Simulation summary

| crystal | symmetry | method | result |
|---|---|---|---|
| Ru2Si | Fm-3m, #225 | DFT (PBEsol) | conventional cell volume (12 atoms) 172.5 Å³ |
| SrCaSnO4 | Cmcm, #63 | HSE06 hybrid DFT | volume of the unit cell (Z = 4) 400.2 Å³ |
| Pb5Ge3O11 | P3, #143 | SCAN | volume of the unit cell 975.3 Å³; number of formula units Z 3 |
| Zr27Ti26C54As | P-1, #2 | r2SCAN meta-GGA | cell volume (108 atoms) 1257 Å³; volume per atom 11.64 Å³ |
| Ag3PO3 | R3c, #161 | r2SCAN meta-GGA | volume of the unit cell (hexagonal axes, Z = 6) 571.1 Å³ |
| Gd3Cu3Sb4 | I-43d, #220 | r2SCAN meta-GGA | unit cell volume (40 atoms) 889.2 Å³ |
| Pt2AgCu3Al2 | R3m, #160 | SG4 | cell volume V (hexagonal axes, Z = 3) 324.1 Å³ |
| SrB4O7 | Pmn21, #31 | r²SCANh | cell volume (24 atoms) 199.7 Å³ |
| PoO(TeO3) | Pca21, #29 | r²SCAN+rVV10 | unit cell volume 360.0 Å³; number of formula units Z 4 |
| Hf3Cr3As2P | P-6, #174 | DFT (PBEsol) | cell volume V (Z = 1) 132.0 Å³ |
| Cs2BaHg2S4 | C2/m, #12 | PET-OMAD-S (machine-learned potential) | unit-cell volume (Z = 2) 558.5 Å³ |
| Na4Pa3O10 | I4/mmm, #139 | r2SCAN meta-GGA | volume of the conventional unit cell (34 atoms) 553.9 Å³ |
| anti-B-sesquioxide-type Mg3N2 | C2/m, #12 | DFT (PBEsol) | cell volume 347.1 Å³; number of atoms in the cell 30 |
| elpasolite-type Cs2NaAlF6 | - | HSE06 hybrid DFT | unit-cell volume (Z = 4) 651.7 Å³ |
| Cs3NbBr7 | Cm, #8 | r²SCAN+rVV10 | unit-cell volume (Z = 2) 862.2 Å³; volume per atom 39.19 Å³ |
| Ba2AlGe3 | Pmm2, #25 | r2SCAN meta-GGA | volume of the unit cell (6 atoms) 168.9 Å³ |
| PtCoNi6 | R-3m | EAM (force field) | volume of the unit cell (hexagonal axes) 268.6 Å³; number of atoms in the cell 24 |
| Pb2MnNbO6 | P1, #1 | r²SCAN+rVV10 | unit cell volume 127.0 Å³; number of formula units Z 1 |
| NiF2 | R-3m, #166 | r²SCAN+U | volume of the unit cell (hexagonal axes) 105.2 Å³; number of formula units Z 3 |
| ScAsS | P4/nmm, #129 | r2SCAN meta-GGA | unit cell volume (6 atoms) 119.3 Å³ |
| ThV2Si2 | I4/mmm | r2SCAN meta-GGA | volume of the unit cell 178.7 Å³; number of formula units Z 2 |
| Cd2SnGeAs4 | Fmm2 | PET-OMat-S (machine-learned potential) | unit cell volume 896.9 Å³; number of formula units Z 4; volume per atom 28.03 Å³ |
| TiTa | Pm-3m | DFT (PBEsol) | conventional cell volume (2 atoms) 33.66 Å³; volume per atom 16.83 Å³ |
| Mg6CdZnO8 | P4/mmm, #123 | r2SCAN meta-GGA | volume of the unit cell 159.5 Å³; number of atoms in the cell 16; volume per atom 9.970 Å³ |
| V4O3F9 | P1, #1 | r²SCAN+U | unit cell volume 200.8 Å³; number of formula units Z 1 |
| Hf3Co2PtPb3 | P-6, #174 | DFT (PBE) | volume of the unit cell 341.8 Å³; number of atoms in the cell 18 |
| Sn3Ge | P3m1 | PBE+D3(BJ) | unit-cell volume 129.9 Å³; number of formula units Z 1; volume per atom 32.48 Å³ |
| MoWPt4Si6 | Pm, #6 | DFT (PBEsol) | unit cell volume (12 atoms) 174.8 Å³ |
| TiSnBO3N | P3, #143 | r2SCAN meta-GGA | cell volume V (28 atoms) 428.4 Å³ |
| K4MgH6 | R-3c | r²SCAN+rVV10 | unit cell volume (hexagonal axes) 1183 Å³; number of formula units Z 6; volume per atom 17.92 Å³ |
| Hf3Zr2CN4 | R3m, #160 | MACE-MPA-0 (machine-learned potential) | unit cell volume (hexagonal axes) 360.5 Å³; number of formula units Z 3 |
| MgZnTe2 | Pna21, #33 | r2SCAN meta-GGA | unit-cell volume 498.7 Å³; number of atoms in the cell 16 |